zinc-blende AlP (space group F-43m) was studied in MACE-MPA-0 (machine-learned potential), where its volume of the unit cell equals 165.4 Å³ and its number of atoms in the cell equals 8.

Within PBE, LuBr3 (space group R-3) is found to have a cell volume (hexagonal axes, Z = 6) of 951.4 Å³ and a volume per atom of 39.64 Å³.